Calculated properties

perovskite-type GdRh3B was studied in DFT (PBEsol), where its volume of the conventional unit cell equals 72.15 Å³, its number of atoms in the cell equals 5 and its volume per atom equals 14.43 Å³. RuCo2AlC in P4/mmm was studied in MACE-MPA-0 (machine-learned potential), where its cell volume equals 55.91 Å³ and its number of atoms in the cell equals 5. Within r2SCAN+D3(BJ), Hf2Cl4I3Br in P1 is found to have a unit cell volume of 341.0 Å³ and a number of formula units Z of 1. NaCaSb in F-43m was studied in DFT (PBEsol), where its conventional cell volume (12 atoms) equals 390.4 Å³ and its volume per atom equals 32.54 Å³.